Computed values

When the yttrium nickel arsenide YNi5As2 [Immm] is calculated with r2SCAN, the Y 4d projected DOS at the Fermi level (states/eV per Y atom) is 0.38, the Ni 3d projected DOS at the Fermi level (states/eV per Ni atom) is 0.80, the As 4s projected DOS at the Fermi level (states/eV per As atom) is 0.026 and the As 4p projected DOS at the Fermi level (states/eV per As atom) is 0.37.
When the calcium platinum silicide CaPtSi2 [Cmcm] is calculated with r2SCAN, the Ca 3d projected DOS at the Fermi level (states/eV per Ca atom) is 0.23, the Pt 5d projected DOS at the Fermi level (states/eV per Pt atom) is 0.18 and the Si 3p projected DOS at the Fermi level (states/eV per Si atom) is 0.28.
When Fe2CuGa [P4/mmm] is calculated with r2SCAN, the Fe 3d projected DOS at the Fermi level (states/eV per Fe atom) is 0.57, the Cu 3d projected DOS at the Fermi level (states/eV per Cu atom) is 0.12, the Ga 4s projected DOS at the Fermi level (states/eV per Ga atom) is 0.030 and the Ga 4p projected DOS at the Fermi level (states/eV per Ga atom) is 0.28.
We ran r2SCAN on MnRhCu14 intermetallic [Amm2] and found that its Mn 3d projected DOS at the Fermi level (states/eV per Mn atom) is 0.28, its Rh 4d projected DOS at the Fermi level (states/eV per Rh atom) is 0.57 and its Cu 3d projected DOS at the Fermi level (states/eV per Cu atom) is 0.11.
When AsIF3 [Pc] is calculated with r2SCAN+rVV10, the As 4s projected DOS at the Fermi level (states/eV per As atom) is 0.00, the As 4p projected DOS at the Fermi level (states/eV per As atom) is 0.001, the I 5p projected DOS at the Fermi level (states/eV per I atom) is 0.45 and the F 2p projected DOS at the Fermi level (states/eV per F atom) is 0.00.
When the ruthenium zinc boride Ru5Zn2B4 [Pbam] is calculated with r2SCAN, the Ru 4d projected DOS at the Fermi level (states/eV per Ru atom) is 0.70, the Zn 3d projected DOS at the Fermi level (states/eV per Zn atom) is 0.033 and the B 2p projected DOS at the Fermi level (states/eV per B atom) is 0.081.
When Ce2SBr2 [R-3m] is calculated with r2SCAN+rVV10, the Ce 5d projected DOS at the Fermi level (states/eV per Ce atom) is 0.63, the Ce 4f projected DOS at the Fermi level (states/eV per Ce atom) is 0.63, the S 3p projected DOS at the Fermi level (states/eV per S atom) is 0.021 and the Br 4p projected DOS at the Fermi level (states/eV per Br atom) is 0.025.
When the scandium zirconium tin carbide Sc3ZrSn2C2 [P3m1] is calculated with r2SCAN, the Sc 3d projected DOS at the Fermi level (states/eV per Sc atom) is 0.64, the Zr 4d projected DOS at the Fermi level (states/eV per Zr atom) is 0.43, the Sn 5s projected DOS at the Fermi level (states/eV per Sn atom) is 0.022, the Sn 5p projected DOS at the Fermi level (states/eV per Sn atom) is 0.22 and the C 2p projected DOS at the Fermi level (states/eV per C atom) is 0.032.